Calculated properties

Within the study of adsorption in HSE06+D4 (starting from r2SCAN+rVV10's structures), the (11-20) face of Bi3SbTe6 (R3m) (slab: large) is found to have a CO adsorption energy (HSE06+D4) of -0.25 eV.